DFT results

r²SCAN+rVV10 run on orthorhombic KLaSe3 (Pmmn, #59) finished: total magnetic moment per atom = 0.00 Bohr magnetons per atom